Simulation summary

At the r2SCAN meta-GGA level, the 193Ir Mössbauer spectrum of VMnIr6 intermetallic [P4/mmm] shows an average isomer shift relative to Ir metal of 0.60 mm/s.
At the r2SCAN meta-GGA level, the 193Ir Mössbauer spectrum of strontium iridium platinum silicide Sr2Ir3PtSi4 [P-4m2] shows an average isomer shift relative to Ir metal of 0.84 mm/s.
At the r2SCAN meta-GGA level, the 193Ir Mössbauer spectrum of ZrTa4Ir5 intermetallic [P4/mmm] shows an average isomer shift relative to Ir metal of 0.96 mm/s.
According to r2SCAN meta-GGA, the 193Ir Mössbauer spectrum of Fe2Ir6Zn intermetallic [P42/mnm] has an average isomer shift relative to Ir metal of 0.25 mm/s.
According to r2SCAN meta-GGA, the 193Ir Mössbauer spectrum of MgZr2Ir9 intermetallic [P4/mmm] has an average isomer shift relative to Ir metal of 0.53 mm/s.
According to r2SCAN meta-GGA, the 193Ir Mössbauer spectrum of Sc6Ir5Cu [Cmmm] has an average isomer shift relative to Ir metal of 1.37 mm/s.
At the r2SCAN meta-GGA level, the 193Ir Mössbauer spectrum of Y4Ir3Pd intermetallic [P4/mmm] shows an average isomer shift relative to Ir metal of 1.62 mm/s.